ThNi5 [P6/mmm], (10-10) surface by r2SCAN meta-GGA => surface energy 2.10 J/m2